First-principles data

crystal	symmetry	theory	conduction-band effective mass [m_e]
triclinic C₁₁H₉N₅OS	P1̄	r2SCAN+rVV10	9.20